Within r2SCAN+U+rVV10, Tl$_8$Co$_3$Cl$_{14}$ in C2 is found to have a conventional cell volume of 1324 Å³ and a number of formula units Z of 2.
Within r2SCAN+rVV10, Ca$_2$YF$_7$ in C2 is found to have a unit-cell volume of 483.6 Å³ and a number of atoms in the cell of 40.
Within r2SCAN+D3(BJ), La$_2$SiBr$_2$ in P$\bar{3}$m1 is found to have a volume of the conventional unit cell (Z = 1) of 166.1 Å³ and a volume per atom of 33.23 Å³.
Li3YP2 in P-3m1 was studied in r2SCAN+rVV10, where its unit cell volume (Z = 1) equals 95.88 Å³.
Y$_3$MnAl$_3$Ga$_2$ in P$\bar{6}$2m was studied in MACE-MPA-0 (machine-learned potential), where its cell volume V (Z = 1) equals 182.1 Å³.
Within DFT-r2SCAN, LaAg$_2$Zn in Fm$\bar{3}$m is found to have a volume of the unit cell of 353.3 Å³ and a number of formula units Z of 4.
Within PET-MAD-S 1.6 (machine-learned potential), Rb$_3$YI$_6$ in R$\bar{3}$ is found to have a cell volume V (hexagonal axes, Z = 3) of 1541 Å³ and a volume per atom of 51.36 Å³.
Within r2SCAN+SOC, TiPt2Cu in I4/mmm is found to have a conventional cell volume of 113.6 Å³ and a number of atoms in the cell of 8.
Within r2SCAN+rVV10, wurtz-kesterite Li$_2$ZnSnS$_4$ is found to have a volume of the conventional unit cell (Z = 2) of 337.4 Å³.
AgCoSe$_2$ in I$\bar{4}$2d was studied in DFT-HSE06 (remark: doubtful), where its volume of the unit cell (Z = 4) equals 387.7 Å³ and its volume per atom equals 24.23 Å³.
Within DFT-r2SCAN, Ag$_3$Cu$_3$Cd$_3$Sb$_4$S$_{12}$ in R3 is found to have a unit-cell volume (hexagonal axes) of 1757 Å³ and a number of formula units Z of 3.
Mg3BN3 in P4/mmm was studied in MS-PBEl, where its unit cell volume (7 atoms) equals 76.15 Å³ and its volume per atom equals 10.88 Å³.
Hf$_3$MoN$_4$ in Pmm2 was studied in DFT-PBEsol, where its unit cell volume equals 87.74 Å³ and its number of formula units Z equals 1.
Within PET-OMAD-S (machine-learned potential), SrGeNb$_2$O$_8$ in C2/m is found to have a unit cell volume of 362.1 Å³, a number of atoms in the cell of 24 and a volume per atom of 15.09 Å³.
Zr$_3$WSe$_6$ in R$\bar{3}$ was studied in PET-OMat-S (machine-learned potential), where its volume of the unit cell (hexagonal axes) equals 670.0 Å³, its number of atoms in the cell equals 30 and its volume per atom equals 22.33 Å³.
Within PBE+D3(BJ), GaTe in R3m is found to have a cell volume (hexagonal axes) of 357.5 Å³, a number of atoms in the cell of 12 and a volume per atom of 29.79 Å³.